Simulation summary

Task: estimate the r²SCAN with HSE06 band edges result for the F_O defect in Au₂O₄Sr in I4₁/a (in equilibrium with the competing phases the host would decompose into) (remark: further charges may be stable).
Answer: formation energy E_f of the defect with charge +1 for a Fermi level at the top of the valence band 0.51 eV, formation energy E_f of the defect with charge 0 for a Fermi level at the top of the valence band 2.40 eV and formation energy E_f of the defect with charge -1 for a Fermi level at the top of the valence band 5.03 eV